First-principles data

monoclinic GaCl₃ [C2/m, monoclinic] | PBE+D3(BJ) | cell volume V: 372.7 Å³ | number of formula units Z: 4 | volume per atom: 23.29 Å³